Computed values

Within r²SCAN + SOC, VCrMnSi (F-43m) is found to have a spin-only magnetisation of 0.50 T.

L12 TiNi3 was studied in r²SCAN, where its calculated energy band gap equals 0.00 eV.

Within r²SCAN+U, a (1 1 2) slab of beta-HgCrO4 (on: cation) is found to have an E_ads (H2O, metal/metalloid ion site) of -0.55 eV, an E_ads (NH3, metal/metalloid ion site) of -1.11 eV and a relative energy of adsorption ΔE_ad(H2O) − ΔE_ad(NH3) at a surface metal or metalloid ion of 0.57 eV.

Within r²SCAN+U, Pu2Br2Cl3 (C2/m) is found to have a net magnetic moment μ of 1.57 μ_B/atom.

ZnAl2Br8 (C2/m) was studied in r²SCAN+rVV10, where its energy above hull (E_hull) equals 21 meV per atom, its cohesive energy equals 3.07 eV per atom and its volumetric mass density equals 3.81 g/cc.

Within r²SCAN, Mg4P6ON12 (I-43m) is found to have a mean atomic volume of 11.5 Å³ per atom.

Within r²SCAN, Sr2Au4InGe3 (P-4m2) (remark: metallic, and in good metals electrons carry most of the heat) is found to have a Pugh's ratio B/G of 2.92, a longitudinal acoustic velocity of 3.41 km/s, a transverse wave speed c_T of 1.65 km/s, a Debye sound velocity v_D of 1.86 km/s, a Debye temperature (Θ_D) of 197 K and a lower limit of lattice thermal conductivity of 0.47 W/(m·K).

The Sr self-interstitial in SrZrF6 (Cmme) was studied in HSE06 (remark: further charges may be stable), where its (1+/2+) thermodynamic transition level above the valence band edge equals 6.90 eV, its (1+/2+) thermodynamic transition level below the conduction band edge equals 1.82 eV and its (0/1+) thermodynamic transition level above the valence band edge equals 8.22 eV.

Within r²SCAN+rVV10, wurtzite CdTe (P63mc) is found to have an energy above hull (E_hull) of 0.0 meV per atom, a cohesive energy of 2.43 eV per atom, a volumetric mass density of 5.75 g/cc and a formation enthalpy with spin-orbit coupling of -0.506 eV per atom. When it is measured, the density is 5.9 g/cm³ (wurtzite, 300 K). When CdTe (F-43m) is measured, the cohesive energy is 97 kcal/mol, or 2.1 eV per atom. When CdTe (ZnS type, F-43m) is measured, the formation enthalpy is -24.33 kcal/mol (298 K).

RbYSTe (R3m) was studied in RPA@r²SCAN, where its E_f equals -1.92 eV per atom.

Within r²SCAN, MgFe6Al6 (Immm) is found to have a net magnetic moment μ of 0.00 μ_B/atom.

Within r²SCAN+rVV10, Sc3SeI4Br3 (P3m1) is found to have a centre of gravity of the occupied Br 4p states with respect to the top of the valence band of -2.54 eV.

YCu2O4 (I41/a) was studied in r²SCAN, where its ⟨V_Bader⟩(Y) equals 11.8 Å³, its ⟨V_Bader⟩(Cu) equals 9.2 Å³ and its ⟨V_Bader⟩(O) equals 11.4 Å³.

Within MS0, Al3B4N6As (R3m) is found to have a N(E) within ~0.4 eV of E_F of 0.051 states/eV per atom.

Within HSE06 + SOC, electrons in Ag2MgGeS4 (I-4) is found to have a S at carrier concentration 1e+18 cm⁻³ and T = 300 K of -307 μV K⁻¹, a S at carrier concentration 1e+19 cm⁻³ and T = 300 K of -131 μV K⁻¹ and a S at carrier concentration 1e+20 cm⁻³ and T = 300 K of -35 μV K⁻¹.

The C–Li complex (C_O–Li_i) in beta-Ga2O3 was studied in HSE06 (remark: C_O–Li_i(+5) may not be converged; the host may rearrange around C_O–Li_i(+5); shallow levels aren't counted), where its highest charge state in which the defect is stable equals 5 e.

Within HSE03, InGaAl2N4 (I-42m) (under biaxial strain of +2.4% in the (001) plane, other dimensions fixed) is found to have a calculated energy band gap of 2.63 eV.

Fr2Pd3US6 (Fmmm) was studied in r²SCAN+rVV10, where its size of the spin moment per uranium atom with spin-orbit interaction included equals 1.67 μ_B and its total spin magnetic moment with spin-orbit coupling equals 1.89 μB per formula unit.

Within PBEsol+DMFT, Mn14RuCo (P4/mmm) is found to have a maximum PM-phase persistent d-shell moment of 0.796 μ_B, a maximum equal-time d-shell moment of 2.192 μ_B and a ratio of the quasiparticle effective mass to the band mass of 1.768.

Within r²SCAN, Zr3Ni8Zn (R3m) is found to have a bulk modulus B_0 of 182 GPa.

ScNb2Zn6 (P6/mmm) was studied in PET-OMat-S (machine-learned potential), where its VRH shear modulus G equals 59.62 GPa, its E_VRH equals 151.2 GPa, its elastic stiffness constant C11 equals 206.8 GPa, its elastic stiffness constant C12 equals 52.79 GPa, its elastic stiffness constant C13 equals 82.42 GPa and its elastic stiffness constant C33 equals 135.6 GPa.

Within r²SCAN-L, Cu2InGaO4 (C2/m) (remark: doubtful: it includes the strain energy of another functional's geometry) is found to have an E_f of -1.37 eV per atom.

The Sb self-interstitial in ScSbSe3 (P21/m) (in the growth environment that most promotes this defect) was studied in r²SCAN+rVV10 with HSE06 band edges (remark: further charges may be stable), where its energy of formation for net charge +3 with the electron chemical potential at the VBM equals 1.16 eV, its energy of formation for net charge +1 with the electron chemical potential at the VBM equals 1.52 eV, its energy of formation for net charge 0 with the electron chemical potential at the VBM equals 2.16 eV and its energy of formation for net charge -1 with the electron chemical potential at the VBM equals 2.78 eV.

W2MoO7 (P1) was studied in r²SCAN+U+rVV10, where its volumetric mass density equals 8.08 g/cc and its ΔE vs. competing phases equals 23 meV per atom.

Within r²SCAN, Ba3Zn2In3 (Cmcm) is found to have a plasma energy of 2.30 eV, a √⟨v_F²⟩ of 3.19 ×10⁵ m/s, a ρλ of 33.7 ×10⁻¹⁶ Ω m², a lowest plasma frequency ω_p of 1.91 eV, a largest principal value of ω_p of 2.65 eV and a ρλ product along the best axis of 25.0 ×10⁻¹⁶ Ω m².

Mg2Al2Se3S2 (P-3m1) was studied in r²SCAN+rVV10, where its bulk modulus B_0 equals 41 GPa.

Y6As2TeS3 (C2/m) was studied in r²SCAN, where its reflectivity for light of wavelength 450 nm equals 21 %, its reflectivity for light of wavelength 550 nm equals 17 %, its reflectivity for light of wavelength 633 nm equals 19 % and its reflectivity for light of wavelength 650 nm equals 26 %.

FeVMoO7 (P-1) was studied in r²SCAN+U, where its shear modulus G equals 25 GPa and its E-modulus equals 68 GPa.

Within r²SCAN+rVV10, Al(SH)S (Pm) is found to have an energy separation between the two highest valence bands of 0.01 eV.

K2Pb3(CO3)3F2 (P63/mmc) was studied in r²SCAN+rVV10, where its mean Bader charge on potassium atoms equals 0.89 e, its mean Bader charge on lead atoms equals 1.50 e, its mean Bader charge on carbon atoms equals 2.33 e, its mean Bader charge on oxygen atoms equals -1.30 e and its mean Bader charge on fluorine atoms equals -0.80 e.

Within HSE06 + SOC, electrons in PbGe(PO4)2 (C2/c) is found to have a S at carrier concentration 1e+18 cm⁻³ and T = 300 K of -478 μV K⁻¹, a S at carrier concentration 1e+19 cm⁻³ and T = 300 K of -283 μV K⁻¹, a S at carrier concentration 1e+20 cm⁻³ and T = 300 K of -113 μV K⁻¹ and a S at carrier concentration 1e+21 cm⁻³ and T = 300 K of -20 μV K⁻¹.

Within r²SCAN, the (102) surface of Be2SeS (I-42d) (ending in Be2SeS over Be2SeS, from the bulk band edges) is found to have a VBM depth below vacuum of 6.41 eV.